r²SCAN gives NbCsB2O6 (Pmn21) a formation energy from the elements of -2.72 eV per atom.
r2SCAN+rVV10 predicts that LiYSe2 (lithium yttrium selenide) (R-3m) (ISPIN = 1) has a formation energy from the elements of -1.96 eV per atom.
GGA-PBE gives SnHfSi2O8 (Imm2) (remark: doubtful: it includes the strain energy of another functional's geometry) a formation energy from the elements of -2.40 eV per atom.
r²SCAN predicts that LiAsTe2 (R-3m) has a formation energy from the elements of -0.38 eV per atom.
r²SCAN predicts that Ga2AlN2P (I-4m2) has a formation energy from the elements of -0.73 eV per atom.
r2SCAN+rVV10 predicts that TiV2Cl6 (titanium vanadium chloride) (C2/m) has a formation energy from the elements of -1.80 eV per atom.
r²SCAN gives ZrSiS (I4/mmm) a formation energy from the elements of -1.26 eV per atom.
r²SCAN gives TlSc(SO4)2 (P-3m1) a formation energy from the elements of -2.00 eV per atom.